First-principles data

Within DFT-LDA, tungsten triselenide (Cmcm) is found to have a cell volume of 380.7 Å³ and a number of formula units Z of 4.
Within WC, chalcopyrite zinc silicon nitride is found to have a cell volume (Z = 4) of 164.7 Å³ and a volume per atom of 10.29 Å³.
Within PBE+D3(BJ), cubic antiperovskite Ba3NBi is found to have a cell volume (5 atoms) of 173.0 Å³.
Cs2ZnSb2Te5 (P21/m) was studied in HSEsol, where its cell volume (20 atoms) equals 739.8 Å³.
KMgH3 (Pm-3m) was studied in r²SCAN, where its cell volume equals 63.60 Å³ and its number of formula units Z equals 1.
Within r²SCAN, intermetallic PaPt2Ga (P63/mmc) is found to have a cell volume of 151.6 Å³ and a number of formula units Z of 2.
Within GGA-PBEsol, Ru21B6Sn2 (Fm-3m) is found to have a cell volume of 1433 Å³ and a number of atoms in the cell of 116.
Within DFT-LDA, K3SbTe3 (R3m) is found to have a cell volume (hexagonal axes, 21 atoms) of 737.5 Å³.
Within PBE+U, the rubidium potassium nickel fluoride Rb2KNi2F7 (I4/mmm) is found to have a cell volume (24 atoms) of 371.5 Å³.
intermetallic AgInBi (Immm) was studied in GGA-PBEsol, where its cell volume (12 atoms) equals 289.8 Å³.
the potassium copper fluoride KCuF2 (I-42d) was studied in rev-vdW-DF2, where its cell volume equals 252.9 Å³, its number of formula units Z equals 4 and its volume per atom equals 15.80 Å³.
Li3AsSe4 (P-43m) was studied in MACE-MPA-0 (machine-learned potential), where its cell volume equals 202.7 Å³ and its number of formula units Z equals 1.
Within r²SCAN, CsCl-type cobalt monosilicide (Pm-3m) is found to have a cell volume of 21.10 Å³, a number of atoms in the cell of 2 and a volume per atom of 10.55 Å³.
Tl2(OH)Cl (P21/m) was studied in r²SCAN, where its cell volume equals 219.4 Å³ and its number of atoms in the cell equals 10.
Within r2SCAN+rVV10, the lithium strontium copper iodide LiSrCuI4 (Pnma) is found to have a cell volume of 1021 Å³, a number of atoms in the cell of 28 and a volume per atom of 36.47 Å³.
Bi4PO4Cl (C2/m) was studied in GGA-PBE, where its cell volume (20 atoms) equals 389.4 Å³ and its volume per atom equals 19.47 Å³.
intermetallic AgCuPdSn (F-43m) was studied in GGA-PBEsol, where its cell volume (Z = 4) equals 254.3 Å³ and its volume per atom equals 15.89 Å³.
Within HSE, CsAgF6 (R-3) is found to have a cell volume (hexagonal axes, Z = 3) of 459.8 Å³.
Within PET-MAD-S 1.6+D3(BJ) (machine-learned potential), In3Ga3Se4Te2 (Cm) is found to have a cell volume (24 atoms) of 692.0 Å³.
Sr2Ca2SiGe (Imma) was studied in GGA-PBEsol, where its cell volume (24 atoms) equals 731.7 Å³.
Within TM, AgIn2SbTe2 (I-4m2) is found to have a cell volume (12 atoms) of 403.5 Å³.
Within r²SCAN, HgCdSTe (R3m) is found to have a cell volume (hexagonal axes) of 366.4 Å³, a number of atoms in the cell of 12 and a volume per atom of 30.53 Å³.
Within r²SCAN, Rb2Mg2PAs (P4mm) is found to have a cell volume of 166.0 Å³, a number of atoms in the cell of 6 and a volume per atom of 27.67 Å³.
intermetallic CaRh3Sn2 (P6mm) was studied in SOGGA, where its cell volume (Z = 1) equals 116.1 Å³.